{"compound": "Ba3CdO4", "space_group": "#221", "method": "PBE+D3", "cell volume (8 atoms) [Å³]": 162.7}
{"compound": "SnSi2", "space_group": "#156", "method": "PBEsol", "unit cell volume [Å³]": 293.9, "number of atoms in the cell": 12}
{"compound": "CuAgBi", "space_group": "#194", "method": "r2SCAN+rVV10", "conventional cell volume (6 atoms) [Å³]": 116.0}
{"compound": "SrRh6Si3As", "space_group": "P-6m2", "method": "r²SCAN", "unit-cell volume [Å³]": 165.2, "number of atoms in the cell": 11}
{"compound": "NaMg4", "space_group": "#82", "method": "r²SCAN", "conventional cell volume (60 atoms) [Å³]": 1537}
{"compound": "PbSn2Te3", "space_group": "#36", "method": "r2SCAN+rVV10", "cell volume V (Z = 4) [Å³]": 788.2}
{"compound": "Ba2MgO3", "space_group": "#71", "method": "r²SCAN", "remark": "doubtful: two programs disagree under PBEsol", "unit cell volume (Z = 2) [Å³]": 203.8}
{"compound": "LuFe2O4", "space_group": "R-3m", "method": "r2SCAN+U+rVV10", "volume of the conventional unit cell (hexagonal axes, 21 atoms) [Å³]": 256.0}
{"compound": "NbNi", "space_group": "Pmma", "method": "r²SCAN", "volume of the unit cell (Z = 2) [Å³]": 56.14, "volume per atom [Å³]": 14.04}
{"compound": "PdZnF6", "space_group": "#148", "method": "LDA", "cell volume (hexagonal axes, 24 atoms) [Å³]": 270.3, "volume per atom [Å³]": 11.26}
{"compound": "Ca3SiN", "space_group": "#221", "method": "vdW-DF-C09", "volume of the unit cell (5 atoms) [Å³]": 107.3, "volume per atom [Å³]": 21.45}
{"compound": "CuTlO2", "space_group": "#115", "method": "BEEF-vdW", "volume of the unit cell (Z = 1) [Å³]": 62.11, "volume per atom [Å³]": 15.53}
{"compound": "Ta8Ir", "space_group": "#139", "method": "r²SCAN", "volume of the unit cell [Å³]": 314.2, "number of atoms in the cell": 18}
{"compound": "Cs7Zn12InSe16", "space_group": "P1", "method": "r2SCAN+rVV10", "unit cell volume [Å³]": 999.4, "number of atoms in the cell": 36}
{"compound": "Fe2TaVO8", "space_group": "#38", "method": "PBE", "cell volume (Z = 2) [Å³]": 310.7}
{"compound": "YSc2Pd3", "space_group": "P4/mmm", "method": "r²SCAN", "conventional cell volume [Å³]": 114.3, "number of formula units Z": 1}
{"compound": "LiAgSc2S4", "space_group": "#74", "method": "r²SCAN", "cell volume (Z = 4) [Å³]": 600.3}
{"compound": "Sr2NiPdGa4", "space_group": "#38", "method": "r²SCAN", "conventional cell volume [Å³]": 335.2, "number of formula units Z": 2, "volume per atom [Å³]": 20.95}
{"compound": "Ca4Mg", "space_group": "P-421c", "method": "MEAM (force field)", "unit cell volume [Å³]": 399.4, "number of formula units Z": 2}
{"compound": "CaF2", "space_group": "Pnma", "method": "PBEsol+D3", "unit cell volume [Å³]": 142.8, "number of atoms in the cell": 12, "volume per atom [Å³]": 11.90}
{"compound": "ZrFe5Si3", "space_group": "#62", "method": "r²SCAN", "unit cell volume (Z = 4) [Å³]": 464.4}
{"compound": "CuFeInO4", "space_group": "#8", "method": "r2SCAN+U", "unit cell volume (Z = 2) [Å³]": 164.1}
{"compound": "VMo2S3Se3", "space_group": "#156", "method": "rVV10", "cell volume V [Å³]": 175.9, "number of formula units Z": 1}
{"compound": "Li2Ag2SeTe", "space_group": "#99", "method": "PBE+D3", "cell volume V [Å³]": 119.7, "number of formula units Z": 1, "volume per atom [Å³]": 19.95}
{"compound": "Ce3Al", "space_group": "P63/mmc", "method": "PBE", "conventional cell volume [Å³]": 206.2, "number of atoms in the cell": 8}
{"compound": "Sn5Sb", "space_group": "#8", "method": "PBE", "cell volume [Å³]": 343.8, "number of atoms in the cell": 12, "volume per atom [Å³]": 28.65}
{"compound": "Ir2Cu3Al3", "space_group": "#189", "method": "SevenNet-l3i5 (machine-learned potential)", "volume of the unit cell [Å³]": 115.0, "number of atoms in the cell": 8, "volume per atom [Å³]": 14.38}
{"compound": "WB6", "space_group": "#167", "method": "r²SCAN", "unit cell volume (hexagonal axes, Z = 24) [Å³]": 1332, "volume per atom [Å³]": 7.930}
{"compound": "Ag2UO4", "space_group": "#139", "method": "revTPSS", "unit cell volume (14 atoms) [Å³]": 214.7}
{"compound": "ordered Hg0.5Zn0.5S", "space_group": "#31", "method": "r²SCAN", "volume of the unit cell (8 atoms) [Å³]": 179.9}
{"compound": "ScCo2Ga3", "space_group": "#63", "method": "PBEsol", "unit cell volume (Z = 4) [Å³]": 343.6}
{"compound": "ZnPd2In", "space_group": "#225", "method": "r2SCAN-L", "volume of the conventional unit cell [Å³]": 257.6, "number of formula units Z": 4}